Computed values

ZnSiO3 (100)/SrGeTeO6 (0001); r2SCAN+rVV10 with HSE06 band edges; ΔEv (ZnSiO3 relative to SrGeTeO6): 1.34 eV; ΔEc (ZnSiO3 relative to SrGeTeO6): 1.65 eV
monoclinic LiPrO2 (P21/c, monoclinic), vacant Li site (Va(Li)); r2SCAN with HSE06 band edges (remark: further charges may be stable); unpaired electron count at charge 0: 1; unpaired electron count at charge -1: 0.00
monoclinic PdAu2F5 (C2/m, monoclinic); GGA-PBEsol (remark: doubtful: the average over energy may be far from the value at the Fermi level itself, and can even change the other way); average DOS within approximately ±0.2 eV of the Fermi level: 0.357 states/eV per atom
monoclinic Lu2AlNbO7 (Cm, monoclinic); LAK; cell volume per atom: 15 Å3/atom
orthorhombic Mo2BC (Cmcm, orthorhombic); MS2; formation energy from the elements: -0.2 eV/atom
monoclinic Li6PS5I; r²SCAN; principal component of the electric field gradient at the phosphorus site: 0.30 ×10²¹ V/m²; η of the EFG at P: 0.59; principal component of the electric field gradient at the iodine site: -1.98 ×10²¹ V/m²; η of the EFG at I: 0.97; unsigned quadrupole coupling constant (QCC) of I: 32.9 MHz; highest nuclear quadrupole resonance frequency of iodine: 8.75 MHz
monoclinic Hf2PdPtSn2 (Pm, monoclinic); r²SCAN; hull distance: 1 meV per atom; energy of cohesion: 5.77 eV/atom; mass per unit volume: 11.7 g/cm3; ΔEf with SOC: -0.928 eV/atom
monoclinic Cd3PCl3 (Pm, monoclinic); HSE; lowest ω_opt(Γ) (< 0 if imaginary): 33.07 1/cm
La2CoIr3As4 (P-4m2); r²SCAN; ρλ product along the least favorable axis: 35.3 ×10⁻¹⁶ Ω m²
scheelite-type PbWO4(213) surface; r2SCAN+U; surface energy σ: 0.3 J m⁻²
Mn2CoAl3 (P4/mmm); LDA; net magnetic moment μ: 0.8 μB per atom
GaN, pair made of a substitutional Li impurity at the Ga site and a substitutional Li impurity at the Ga site (Li(Ga)–Li(Ga)); HSE (remark: the host may rearrange around Li_Ga–Li_Ga(0)); net spin moment at charge 0: 0 μB